crystal  space group  functional  result
KLiNpF6  P-31c  DFT (r2SCAN)  unit cell volume 307.1 Å³; number of atoms in the cell 18
SrLa2InN  P4/mmm  r²SCAN+rVV10  unit cell volume 136.7 Å³; number of atoms in the cell 5
Co2AlB2  Cmmm  DFT (r2SCAN)  unit cell volume (10 atoms) 88.40 Å³; volume per atom 8.840 Å³
AlTa2O6  P42/mnm  DFT (r2SCAN)  unit cell volume (18 atoms) 192.6 Å³
NaInS2  R-3m  DFT (LDA)  unit cell volume (hexagonal axes) 239.3 Å³; number of formula units Z 3; volume per atom 19.94 Å³
SnGeC2  Amm2  DFT (r2SCAN)  unit cell volume (8 atoms) 155.4 Å³
Hf3Ti4Fe16In  P-43m  DFT (r2SCAN)  unit cell volume (Z = 1) 333.1 Å³
copper zinc germanium sulfide (Cu2ZnGeS4)  P1  PET-MAD-S 1.6 (machine-learned potential)  unit cell volume 297.1 Å³; number of atoms in the cell 16
SnSiS2Se2  C2  DFT-PBEsol  unit cell volume 316.7 Å³; number of formula units Z 2
CrB-type YGe  Cmcm  DFT (r2SCAN)  unit cell volume 182.1 Å³; number of formula units Z 4; volume per atom 22.76 Å³
Co4NiSi10  R-3m  DFT (r2SCAN)  unit cell volume (hexagonal axes) 564.8 Å³; number of formula units Z 3
Al2NP  P3m1  PET-OMat-S (machine-learned potential)  unit cell volume 60.98 Å³; number of atoms in the cell 4
β-gallium nitride  -  DFT-PBEsol  unit cell volume 91.06 Å³; number of formula units Z 4
Au2In2Se3S  Pm  rVV10  unit cell volume 218.6 Å³; number of atoms in the cell 8
BaZnInGa2  Imm2  r²SCAN+SOC  unit cell volume (10 atoms) 237.8 Å³
Ta2Pb  I4/mmm  hybrid DFT (HSE06)  unit cell volume (Z = 2) 117.7 Å³